With r²SCAN, we obtain for Mo and Zr on each other's sites in C15 ZrMo2 in Fd-3m (charge: 0) a site-exchange energy for two neighboring atoms of 2.13 eV. Calculations on Cd1 Sc1 Zr4 in Cmmm, #65 (lattice fixed to that of ScZr$_{4}$In) with GGA-PBEsol yield a lowest zone-center optical phonon frequency (negative if imaginary) of 95.64 1/cm. With r²SCAN with HSE06 band edges, we obtain for a Ru-for-Y substitution in Y$_{3}$Al$_{5}$O$_{12}$ garnet a zero-phonon energy for electron capture at a centre of charge +1 of 3.72 eV, a structural relaxation energy after a defect of charge +1 captures an electron of 1.26 eV, an average phonon energy for electron capture in charge state +1 of 62 meV, a Huang–Rhys factor (lower bound) for electron capture in the +1 charge state of 20.3, a classical barrier for nonradiative electron capture in the +1 charge state of 1.20 eV and a peak photon energy emitted if electron capture by the +1 charge state is radiative of 2.46 eV. With GGA-PBEsol, we obtain for Ag1 Cu5 Ru2 in P3m1, #156 ([0001] axis strained by +3%, remaining dimensions unchanged) a reflectivity R(λ = 589 nm) of 68.06 %, a refractive index at a wavelength of 589 nm of 2.429, a k (589 nm) of 4.320, a refractive index at a wavelength of 193 nm of 0.990 and a k (193 nm) of 1.767. Calculations on K2 S4 Sn1 Th1 in P2/m, #10 (lattice fixed to that of Tl$_{2}$ThSnS$_{4}$) with r²SCAN yield a lowest zone-center optical phonon frequency (negative if imaginary) of 28.37 1/cm, an average high-frequency dielectric constant of 5.402 and a directionally averaged long-wavelength refractive index of 2.324. Calculations on Fm-3m LaTe(100) grown on F-43m GaN(100) with r²SCAN+rVV10 (remark: this method failed a lab check: work of separation) yield a separation work of 3.04 J/m². With r²SCAN, we obtain for Ir1 O4 Sc1 in I4$_{1}$md, #109 a bulk modulus B$_{0}$ of 214 GPa. Calculations on Ba2 O4 Rh1 in I4/mmm, #139 with PBEsol+DMFT at 600 K, paramagnetic yield a mass enhancement m*/m from DFT+DMFT of 1.56, a DMFT electronic specific heat coefficient per formula unit of 19.6 mJ/(mol K²), a largest instantaneous local magnetic moment along one axis from DMFT of 1.37 Bohr magnetons, a largest screened local moment along one axis from paramagnetic DMFT of 0.45 Bohr magnetons and a DMFT spectral gap in the paramagnetic state of 0.0 eV. Calculations on C7H13FeNO9 in P-1 with r²SCAN+U+rVV10 yield an electron DOS mass m$_{de}$ of 6.1 mₑ, an effective DOS N$_{c}$ (T = 300 K) of 3.8e+20 cm^-3, a separation between the lowest conduction band and the next one of the same spin of 0.10 eV, an E$_{CBM}$(opposite spin) − E$_{CBM}$ of 0.01 eV, a density-of-states mass m$_{d}$* for holes of 13 mₑ and a N$_{V}$ (300 K) of 1.1e+21 cm^-3. Calculations on 119Sn Mössbauer spectroscopy of rubidium hexahydroxostannate(IV) in R-3, #148 with r²SCAN yield an isomer shift at Sn nuclei (CaSnO$_{3}$ or SnO$_{2}$ standard) of 0.11 mm/s, a Mössbauer quadrupole splitting of tin of 0.25 mm/s, an electric field gradient V$_{zz}$ at Sn of -3.01 ×10²¹ V/m² and a η of the EFG at Sn of 0.00. Calculations on ZnO/Mg$_{0.125}$Cd$_{0.125}$Zn$_{0.75}$O (substrate: In$_{0.125}$Ga$_{0.875}$N(0001)) with HSE06+SOC (remark: this method failed a lab check: barrier for holes) yield an E$_{v}$(ZnO) - E$_{v}$(Mg$_{0.125}$Cd$_{0.125}$Zn$_{0.75}$O) of 0.0839 eV. Calculations on Al6 Cu5 Ir1 in Immm, #71 with r²SCAN (remark: metallic, and in good metals electrons carry most of the heat) yield a B/G of 2.49, a P-wave velocity V$_{P}$ of 5.74 km/s, a transverse speed of sound of 2.93 km/s, a v$_{m}$ of 3.29 km/s, a Debye temperature θ$_{D}$ of 416 K and a minimal lattice thermal conductivity (k$_{min}$) of 1.2 W/m-K.